DFT results

formula; space group; theory; electron effective mass along [010] [m0]; electron m* at 8° relative to the a axis [m0]; electron effective mass along a direction 8° from the reciprocal axis c* [m0]
ordered Ta0.5Nb0.5S2; Pm, No. 6; r2SCAN+rVV10; 1.1; 2.5; 8.1